Simulation summary

Q: What does r2SCAN+rVV10 give for Rb2HgSnTe4 in No. 121?
A: The formation energy E_f of the most favorable swap defect between two different elements is 0.54 eV.